First-principles data

## CuAu-type NaBi
r²SCAN results
lowest of the three principal plasma energies: 3.24 eV
α_sol (flat surface): 26 %
Q_LSP (−ε′/ε″) at 1550 nm: 7.14
reflectivity at 1550 nm: 94 %
polarization-dependent reflectance difference (1550 nm): 11 points
ratio of the second-largest to the largest principal plasma energy: 1

## Rb2C6H in P-3m1
r2SCAN+rVV10 results
lowest of the three principal plasma energies: 0.87 eV
α_sol (flat surface): 49 %
Q_LSP (−ε′/ε″) at 1064 nm: 2.91
reflectivity at 1064 nm: 69 %
light transmittance τv of a layer of thickness 10 nm under daylight illumination: 94 %
polarization-dependent reflectance difference (1064 nm): 71 points

## perovskite CaMoO3
r²SCAN results
lowest of the three principal plasma energies: 0.59 eV
α_sol (flat surface): 60 %
Q_LSP (−ε′/ε″) at 633 nm: 0.00
reflectivity at 633 nm: 42 %
light transmittance τv of a layer of thickness 10 nm under daylight illumination: 68 %
polarization-dependent reflectance difference (633 nm): 4 points

## BaNb2O5 in Cmmm
r²SCAN results
lowest of the three principal plasma energies: 2.30 eV
α_sol (flat surface): 50 %
ratio of the second-largest to the largest principal plasma energy: 0.75

## Na2SnBi in P4/mmm
r2SCAN+rVV10 results
lowest of the three principal plasma energies: 2.23 eV
α_sol (flat surface): 22 %
Q_LSP (−ε′/ε″) at 633 nm: 8.92
reflectivity at 633 nm: 67 %
polarization-dependent reflectance difference (633 nm): 89 points

## rock-salt tin antimonide in Fm-3m
r²SCAN results
lowest of the three principal plasma energies: 8.68 eV
α_sol (flat surface): 16 %
Q_LSP (−ε′/ε″) at 800 nm: 0.98
reflectivity at 800 nm: 82 %
light transmittance τv of a layer of thickness 10 nm under daylight illumination: 14 %

## rock-salt GaTe in Fm-3m
r2SCAN+rVV10 results
lowest of the three principal plasma energies: 7.76 eV
α_sol (flat surface): 34 %
Q_LSP (−ε′/ε″) at 532 nm: 0.18
reflectivity at 532 nm: 65 %
light transmittance τv of a layer of thickness 10 nm under daylight illumination: 14 %

## Hf3Re in Immm, wavelength: 800, thickness: 10
GGA-PBEsol results
lowest of the three principal plasma energies: 4.24 eV
reflectivity at 800 nm: 56 %
Q_LSP (−ε′/ε″) at 800 nm: 0.00
L* colour parameter: 76
a* (CIE 1976 L*a*b*): -1
b* (yellowness/blueness): -2

## VCoB in Pnma, wavelength: 450, thickness: 10
GGA-PBEsol results
lowest of the three principal plasma energies: 2.86 eV
reflectivity at 450 nm: 61 %
Q_LSP (−ε′/ε″) at 450 nm: 0.24
L* colour parameter: 82
a* (CIE 1976 L*a*b*): 2
b* (yellowness/blueness): 0.00

## ordered K0.5Na0.5Bi in P4/mmm
r2SCAN+rVV10 results
lowest of the three principal plasma energies: 1.97 eV
α_sol (flat surface): 29 %
Q_LSP (−ε′/ε″) at 555 nm: 7.27
reflectivity at 555 nm: 71 %
polarization-dependent reflectance difference (555 nm): 75 points

## Li5ZnAlSn in R3m
r²SCAN results
lowest of the three principal plasma energies: 6.01 eV
α_sol (flat surface): 37 %
Q_LSP (−ε′/ε″) at 800 nm: 3.13
reflectivity at 800 nm: 84 %
light transmittance τv of a layer of thickness 10 nm under daylight illumination: 55 %
polarization-dependent reflectance difference (800 nm): 1 points

## Sr2CuZnSi2 in P-6m2, wavelength: 633, thickness: 10
r²SCAN results
lowest of the three principal plasma energies: 0.21 eV
energy width ΔE of the transparent range above the lowest plasmon resonance: 0.00 eV
reflectivity at 633 nm: 51 %
Q_LSP (−ε′/ε″) at 633 nm: 0.00
L* colour parameter: 75
a* (CIE 1976 L*a*b*): -8

## NbW2Al in P4_2/mmc, wavelength: 633, thickness: 10
GGA-PBEsol results
lowest of the three principal plasma energies: 2.60 eV
reflectivity at 633 nm: 58 %
Q_LSP (−ε′/ε″) at 633 nm: 0.00
L* colour parameter: 80
a* (CIE 1976 L*a*b*): 1
b* (yellowness/blueness): 2

## CaGaSi in P-6m2, wavelength: 555, thickness: 10
GGA-PBEsol results
lowest of the three principal plasma energies: 3.49 eV
ratio of the second-largest to the largest principal plasma energy: 1
reflectivity at 555 nm: 49 %
Q_LSP (−ε′/ε″) at 555 nm: 0.00
L* colour parameter: 75
a* (CIE 1976 L*a*b*): -6

## BaCuAu in P6_3/mmc, wavelength: 633, thickness: 10
r²SCAN results
lowest of the three principal plasma energies: 3.33 eV
ratio of the second-largest to the largest principal plasma energy: 1
reflectivity at 633 nm: 51 %
Q_LSP (−ε′/ε″) at 633 nm: 0.25
L* colour parameter: 74
a* (CIE 1976 L*a*b*): 7

## Na7CdBC57 in P1
r²SCAN results
lowest of the three principal plasma energies: 0.79 eV
ratio of the second-largest to the largest principal plasma energy: 0.85

## antifluorite diberyllium boride
r²SCAN results
lowest of the three principal plasma energies: 9.21 eV
α_sol (flat surface): 5 %
Q_LSP (−ε′/ε″) at 633 nm: 9.87
reflectivity at 633 nm: 96 %
polarization-dependent reflectance difference (633 nm): 0 points
ratio of the second-largest to the largest principal plasma energy: 1

## SrCu2Ga in R-3m
r²SCAN results
lowest of the three principal plasma energies: 2.47 eV
α_sol (flat surface): 33 %
Q_LSP (−ε′/ε″) at 800 nm: 1.16
reflectivity at 800 nm: 78 %
light transmittance τv of a layer of thickness 10 nm under daylight illumination: 53 %
polarization-dependent reflectance difference (800 nm): 21 points

## Sc3NiC4 in Immm, wavelength: 550, thickness: 10
r²SCAN results
lowest of the three principal plasma energies: 1.61 eV
reflectivity at 550 nm: 43 %
Q_LSP (−ε′/ε″) at 550 nm: 0.00
L* colour parameter: 71
a* (CIE 1976 L*a*b*): 2
b* (yellowness/blueness): 7

## MgPd2Ga in Fm-3m, wavelength: 633, thickness: 10
GGA-PBEsol results
lowest of the three principal plasma energies: 7.62 eV
ratio of the second-largest to the largest principal plasma energy: 1
reflectivity at 633 nm: 68 %
Q_LSP (−ε′/ε″) at 633 nm: 1.41
L* colour parameter: 76
a* (CIE 1976 L*a*b*): 9

## BaSrPt in Pnma
r²SCAN results
lowest of the three principal plasma energies: 1.73 eV
α_sol (flat surface): 45 %
Q_LSP (−ε′/ε″) at 633 nm: 0.77
reflectivity at 633 nm: 61 %
light transmittance τv of a layer of thickness 10 nm under daylight illumination: 56 %
polarization-dependent reflectance difference (633 nm): 7 points

## KY2S3 in P-3m1
r2SCAN+rVV10 results
lowest of the three principal plasma energies: 0.74 eV
α_sol (flat surface): 64 %
Q_LSP (−ε′/ε″) at 633 nm: 0.25
reflectivity at 633 nm: 28 %

## K2Lu3Zn6Ge4 in P-3m1, wavelength: 633, thickness: 10
r²SCAN results
lowest of the three principal plasma energies: 0.20 eV
ratio of the second-largest to the largest principal plasma energy: 1
reflectivity at 633 nm: 44 %
Q_LSP (−ε′/ε″) at 633 nm: 0.00
L* colour parameter: 74
a* (CIE 1976 L*a*b*): -3

## KCu4S3 in P4/mmm
r2SCAN+rVV10 results
lowest of the three principal plasma energies: 1.22 eV
α_sol (flat surface): 75 %
Q_LSP (−ε′/ε″) at 1064 nm: 0.00
reflectivity at 1064 nm: 15 %
light transmittance τv of a layer of thickness 10 nm under daylight illumination: 76 %
polarization-dependent reflectance difference (1064 nm): 31 points